Calculated properties

Crystal & Space group & Case & Functional & Calculated band gap at the surface [eV] \\
\hline
BaSnF6(11-20) surface & No. 148 & terminated by F over F, F and BaSn & r²SCAN & 6.11 \\
GeB3(011) surface & No. 74 & terminated by 2 B over GeB3 & r²SCAN & 0.00 \\
LuV2O6 & P-1 & (100) surface, ending in O over O and V & r2SCAN+U & 1.25 \\
InAl2N3 & Cmc21 & (110) surface, ending in InAlN over N & r²SCAN & 2.16 \\
ferrobustamite (Ca5FeSi6O18) & - & (001) surface plane, terminated by Si over 2 O & r2SCAN+U & 3.38 \\
BaCa2Sb2(10-11) surface & No. 164 & terminated by Ca over Sb & r2SCAN+rVV10 & 1.47 \\
CuInS2(100) surface & No. 33 & terminated by CuInS over S & r²SCAN & 0.26 \\
Cu2Mg7O9(12-2) surface & No. 2 & terminated by Cu2Mg7O9 over Cu2Mg7O9 & r²SCAN & 0.45 \\
CaYAuTe3(001) surface & No. 11 & terminated by 2 Te over Y & r2SCAN+rVV10 & 0.43 \\
wurtzite-stannite Cu2ZnGeS4 & Pmn21 & (010) surface, ending in Cu2S2 over ZnGeS2 & r²SCAN & 0.91 \\
Ba2Ca2Bi2O(210) surface & No. 139 & terminated by Ba2Ca2Bi2O over Ba2Ca2Bi2O & r2SCAN+rVV10 & 0.00 \\
SrGaAlTe4(100) surface & No. 125 & terminated by 2 Te over SrGaAl & r2SCAN+rVV10 & 1.19 \\
ordered In0.5Ga0.5As(001) surface & No. 122 & terminated by half a layer of As over InGa & r2SCAN+rVV10 & 0.51 \\
ZrS3 & P21/m & (101) surface, ending in S over S and ZrS & r2SCAN+rVV10 & 1.44 \\
alpha-ZnP2O6(100) surface & - & terminated by 2 O over P and O & r²SCAN & 3.64 \\
KZnAs(11-20) surface & No. 194 & terminated by KZnAs over KZnAs & r2SCAN+rVV10 & 0.88 \\